r2SCAN+rVV10 predicts that Hf4Bi3Te [No. 59] has a cell volume V (Z = 2) of 411.5 Å³.
GFN1-xTB (tight binding) predicts that CuAu-ordered GaP0.5As0.5 has a cell volume V (4 atoms) of 92.71 Å³ and a volume per atom of 23.18 Å³.
r2SCAN predicts that ordered Mg0.25Hg0.75Se0.75Te0.25 [No. 25] has a cell volume V (8 atoms) of 195.6 Å³.
r2SCAN gives La2Mn3ZnGe4 [No. 115] a cell volume V of 196.9 Å³ and a number of atoms in the cell of 10.